Within MACE-MPA-0 (machine-learned potential), orthorhombic La2Ti2O7 (Cmc2_1, orthorhombic) is found to have a unit cell volume of 571.5 Å³, a number of formula units Z of 4 and a volume per atom of 12.99 Å³. Within AM05, trigonal Ba2SrZn2 (P-3m1, trigonal) is found to have a unit cell volume (5 atoms) of 184.6 Å³. Within PET-OMAD-S (machine-learned potential), Ru2PtNi (P-6m2) is found to have a unit cell volume of 52.55 Å³ and a number of formula units Z of 1. rhombohedral MnVF6 (R-3, rhombohedral) was studied in PBEsol, where its unit cell volume (hexagonal axes) equals 307.9 Å³, its number of formula units Z equals 3 and its volume per atom equals 12.83 Å³. monoclinic W2MoSi6 (C2/m, monoclinic) was studied in PBE, where its unit cell volume equals 245.3 Å³ and its number of formula units Z equals 2. Within HSE06, trigonal MgHfTeO6 (P312, trigonal) is found to have a unit cell volume of 101.3 Å³ and a number of atoms in the cell of 9. Within HSE06, tetragonal BaSr3In4As4 (I4mm, tetragonal) is found to have a unit cell volume (24 atoms) of 769.9 Å³. cubic NbO (Fm-3m, cubic) was studied in r2SCAN, where its unit cell volume equals 90.56 Å³ and its number of atoms in the cell equals 8. Within r2SCAN, Na3PrPm2S6 (C2/m) is found to have a unit cell volume (Z = 2) of 584.6 Å³. hexagonal W2Mo3N5 (P-6m2, hexagonal) was studied in TM, where its unit cell volume equals 101.7 Å³ and its number of formula units Z equals 1. Within r2SCAN, trigonal LiCeMg2Ge2 (P-3m1, trigonal) is found to have a unit cell volume (Z = 1) of 126.7 Å³ and a volume per atom of 21.12 Å³. In2N2HCl (P-3m1) was studied in HSE06+D3, where its unit cell volume equals 176.3 Å³ and its number of formula units Z equals 2.